## monoclinic O₉Pb₃TiZr₂ (Cm)
r²SCAN results
Pb 6s orbital occupancy per atom: 1.8
Pb 6s-band center vs. VBM (occupied states): -5.50 eV
Pb 6p orbital occupancy per atom: 0.9
Pb 6p-band center vs. VBM (occupied states): -2.95 eV
Zr 4d orbital occupancy per atom: 1.8
Zr 4d-band center vs. VBM (occupied states): -3.30 eV